Formula; Space group; Functional; Cell volume [Å³]; Number of formula units Z
Li₂Ru₂Ge₂B; I4/mmm; DFT (r2SCAN); 214.3; 2